First-principles data

Formula	Space group	System	Method	Remark	Result
nickel rhodium selenide (NiRhSe6)	#2	-	DFT (r2SCAN)	-	E above hull 83 meV atom⁻¹; E_coh per atom 3.41 eV atom⁻¹; ρ 5.73 g/cm^3
Mg3Li2Rb2H5F5	#71	-	hybrid DFT (HSE06)	-	calculated E_gap 4.9 eV
Ba-Rh-Pt-Ga compound Ba2RhPt3Ga4	#115	-	DFT (r2SCAN)	-	unscreened free-carrier plasma energy ħω_p 3.66 eV; lowest unscreened intraband plasma energy over electric-field directions 2.74 eV; energy of the lowest plasmon mode 11.97 eV; −ε_1/ε_2 at 633 nm 0.50; solar absorptance of an opaque sample 38 %; visible transmittance T_vis at a film thickness of 10 nm 33 %
Mo-Ni compound MoNi5	#65	pressure: 4 GPa	DFT (PBEsol)	without LO-TO splitting	highest-frequency Γ mode without LO–TO splitting 284 cm-1
AuNb4C2Sb	#187	-	DFT (r2SCAN)	-	antimony electric field gradient (V_zz) -17.2 ×10²¹ V/m²; Sb quadrupolar asymmetry parameter η_Q 0.00; magnitude of C_Q(Sb) 226 MHz; highest nuclear quadrupole resonance frequency of antimony 67.9 MHz
cesium potassium platinum oxide (CsK2PtO2)	#58	-	r2SCAN+rVV10	-	mean atomic volume 24 Å3/atom
stannite-type SnHgCu2Te4	-	sulfur-on-tellurium substitution, 1-in-16 replacement	PET-MAD-S 1.6 (machine-learned potential)	-	substitutional energy -0.2 eV
Ra2ZnF6	P-3m1	on the lattice of Ba2ZnF6	DFT (PBEsol)	-	lowest zone-centre optic mode frequency (negative when imaginary) 88.67 cm-1; mean clamped-ion dielectric constant 2.891; zero-frequency electronic refractive index (directional average) 1.700; optical anisotropy Δn (n_e − n_o) -0.008
lanthanum iron germanide (LaFeGe3)	#107	(100) slab, outermost layer LaFeGe3, subsurface LaFeGe3	DFT (r2SCAN)	-	mean in-plane tensile surface stress 1.8 N/m
lithium beryllium phosphide (LiBeP)	#129	lithium vacancy defect, under the most favorable growth conditions for the defect	r2SCAN with HSE06 band edges	-	midgap formation energy 0.04 eV
gold indium antimonide (Au3InSb2)	#139	(100) slab, film thickness 5.9 Å	DFT (r2SCAN)	-	average nearest-neighbor distance 2.751 angstrom; slab thickness d between the centres of the outermost atoms 4.196 angstrom; min. internuclear distance 2.661 angstrom
Cu2HgSiSe4	Pmn21	Cu vacancy	r2SCAN with HSE06 band edges	-	(0/-) thermodynamic transition level above the valence band edge 0.04 eV; (0/-) thermodynamic transition level below the conduction band edge 1.01 eV
BaGaP2O8	P-3	neutral Ga interstitial, 36-atom cell, from the pure elements	hybrid DFT (HSE06)	doubtful: it includes the strain energy of another functional's geometry	formation enthalpy -8.8 eV
Ga4GeO8 (20-1)/Ba3P4 (010) interface	-	-	r2SCAN+rVV10	-	work of separation 1.13 J/m^2; minimum distance across the interface d_min 2.41 angstrom; interface dipole (ID) 2.70 eV
a-Se-As-Te (20 at.% As and 20 at.% Te, balance Se)	-	-	r2SCAN+rVV10	a learned potential made the glass	harmonic phonon specific heat at 100 K 0.212 kJ/(kg K); harmonic phonon specific heat at 150 K 0.245 kJ/(kg K); harmonic phonon specific heat at 200 K 0.260 kJ/(kg K); harmonic phonon specific heat at 250 K 0.268 kJ/(kg K); harmonic phonon specific heat at room temperature 0.272 kJ/(kg K); harmonic phonon specific heat at 400 K 0.277 kJ/(kg K)
Ti-Ir compound TiIr2	#12	(310) slab	DFT (r2SCAN)	-	specific surface energy 2.4 J/m^2
Mg(ClO3)2·2H2O	#14	-	r2SCAN+rVV10	-	E above hull 56 meV atom⁻¹; E_coh per atom 3.32 eV atom⁻¹; ρ 2.35 g/cm^3
K2CoCl4	P21/c	-	r2SCAN+U+rVV10	-	K/G 2.34; v_l 3.53 km s⁻¹; transverse speed of sound 1.84 km s⁻¹; mean acoustic wave velocity 2.06 km s⁻¹; θ_D 204 K; minimum phonon thermal conductivity 0.44 W m⁻¹ K⁻¹
Mg-Zr-Pt compound Mg4ZrPt5	#123	-	DFT (r2SCAN)	-	elastic constant C11 194 GPa; elastic constant C12 93.6 GPa; elastic constant C13 122 GPa; elastic constant C33 159 GPa; elastic constant C44 87.8 GPa; elastic constant C66 67.2 GPa
magnesium ruthenium oxide (MgRu2O6)	#136	(110) slab	DFT (r2SCAN)	-	E_vac − E_F 6.6 eV
FrSb2S4	#2	-	r2SCAN+rVV10	-	E above hull 0.0 meV atom⁻¹; ρ 4.89 g/cm^3; spin-orbit-corrected formation energy per atom -0.624 eV atom⁻¹
In5P4Sb	#44	-	DFT (PBEsol)	-	lowest zone-centre optic mode frequency (negative when imaginary) 40.01 cm-1; direction-averaged lattice contribution to the thermal conductivity at room temperature 14.34 W m⁻¹ K⁻¹; Tr(κ_L)/3 at room temperature with zero isotopic mass variance 14.39 W m⁻¹ K⁻¹
SrSn3S4	Pm	In on Sn's site, site 1b at 0.72 0.5 0.24	r2SCAN+rVV10 with HSE06 band edges	further charges may be stable	(+/-) thermodynamic transition level above the valence band edge 0.10 eV; (+/-) thermodynamic transition level below the conduction band edge 0.98 eV
BaCF	#12	+2.4% biaxial strain parallel to (001)	HSE06+BSE	-	E_b (lowest direct exciton) 1.281 eV; E_opt (first bright exciton) 4.038 eV; refractive index at 589 nm including excitonic effects 1.770